formula; symmetry; case; theory; bulk modulus K [GPa]; experimental value
Y3Ag5Al6; Immm; -; r2SCAN; 90; -
EuHg; Pm-3m; -; r2SCAN; 40; -
BaMgZn2Ge2; P-3m1; -; r2SCAN; 56; -
Gd5Te7 (gadolinium telluride); P-1, triclinic; -; r2SCAN; 36; -
MgNiAl4; Cmcm; -; r2SCAN; 92; -
Fe(N2H5)2(SO4)2; P-1; -; r²SCAN+U+rVV10; 45; -
hcp Er; -; -; r²SCAN+D3; 45; bulk modulus 44.4 GPa (hcp, 300 K)
MgMoO4 (magnesium molybdenum oxide); P2/c, monoclinic; -; r2SCAN; 130; -
YNi4Au; F-43m; -; r2SCAN; 160; -
Lu12RuTa3O28 (lutetium ruthenium tantalum oxide); C2, monoclinic; -; r2SCAN; 161; -
ZrTiPtSe6 (zirconium titanium platinum selenide); P3m1, trigonal; -; rVV10; 41; -
cubic NiO; -; -; r²SCAN+U, Reuss's bound at 300 K; 203; bulk modulus 199 GPa (halite, static compression)
B2Mg3O8Pd; C2/m, monoclinic; -; r2SCAN; 152; -
Sc3P2; Pnma; -; r2SCAN; 100; -
C11H7Cl2NS; P2_1, monoclinic; -; r²SCAN+rVV10; 12; -
Fe3Al3Si2 (iron aluminum silicide); P-1, triclinic; -; r2SCAN; 149; -
Ge5Pb2Sn7; Cm, monoclinic; -; PET-MAD-S 1.6 (machine-learned potential); 45; -
NbFe4Au; F-43m; -; r2SCAN; 162; -
monoclinic Ga2O3; -; -; MS2; 174; bulk modulus 202 GPa (β)
Ba2Y2CuPtO8; Pnma; -; r2SCAN; 132; -
intermetallic Ca4YAu5; P4/mmm, tetragonal; -; r2SCAN; 60; -
AsPRb2Zn2; P-6m2, hexagonal; (1,1) superlattice; optB88-vdW; 34; -
intermetallic NbCo4Mo; C2/m, monoclinic; -; PBEsol; 241; -
O2Si; C2, monoclinic; -; r²SCAN+rVV10; 18; O2Si (amorphous, fused silica): bulk modulus 36.6 GPa